Computed values

At the HSE06 hybrid DFT level, the chlorine interstitial in a-Si$_{40}$N$_{40}$O$_{20}$ (average over sites, Fermi level at the valence band maximum, referenced to the Cl$_2$ molecule) (remark: this method failed its lab check in oxides; a learned potential made the glass) shows an E$_f$ (q = +1) of 0.84 eV, an E$_f$ (q = 0) of 2.00 eV and an E$_f$ (q = -1) of 2.95 eV.
According to HSE06 hybrid DFT, the hydrogen interstitial in a-Sr$_{20}$Ti$_{20}$O$_{60}$ (average over sites, Fermi level at the valence band maximum, referenced to the H$_2$ molecule) (remark: this method failed its lab check; a learned potential made the glass) has an E$_f$ (q = +1) of -3.42 eV and an E$_f$ (q = -1) of 4.30 eV.